Within PET-OMat-S (machine-learned potential), Sr₃Al₂As₃P (C2) (uniaxial strain ε = -2.4% along [100]) is found to have a volume of 26.6 Å³ per atom. KYbBr₃ (Pm3̄m) (biaxial ε_∥ = +0.75%, (111) plane) was studied in DFT (PBEsol), where its volume equals 34.4 Å³ per atom.